Computed values

| Formula | Space group | Functional | Magnetic anisotropy constant [MJ/m³] | Magnetic anisotropy energy [meV per magnetic atom] | Magnetic anisotropy field [T] | Magnetic hardness parameter | Bound on the energy product [kJ/m³] | Spin magnetisation [T] |
|---|---|---|---|---|---|---|---|---|
| Co6InTi5 | Cmmm, orthorhombic | r2SCAN + SOC | 0.025 | 0.0043 | 0.18 | 0.50 | 25 | 0.36 |